Compound, Space group, Theory, Result
tetragonal CoFeRhS4, No. 91, r2SCAN, mean Bader basin volume (Co) 12.7 Å³; mean Bader basin volume (Fe) 9.7 Å³; mean Bader basin volume (Rh) 13.8 Å³; mean Bader basin volume (S) 20.7 Å³
monoclinic FeNiPd4, No. 12, r2SCAN, mean Bader basin volume (Fe) 10.9 Å³; mean Bader basin volume (Ni) 11.6 Å³; mean Bader basin volume (Pd) 15.3 Å³